Task: estimate the r2SCAN + spin-orbit coupling result for Y2CoPd in P4/mmm.
Answer: net spin magnetization 0.12 T

Q: What does DFT (LDA) give for monoclinic S4Se2Sn3 in Cm?
A: The ΔHf is -0.46 eV per atom.

Q: What does r2SCAN+rVV10 with HSE06 band edges give for O on S's site in ottemannite Sn2S3 in Pnma (site 4c at 0.28 0.25 0.71, in the growth that favours it most)?
A: The defect formation energy at mid-gap is 0.63 eV.

Task: estimate the r2SCAN+U result for the (11-20) surface of 2H-AgFeO2 in P63/mmc (top layer AgFeO2, then AgFeO2).
Answer: mean of the two principal surface stresses (tension positive) 0.7 N/m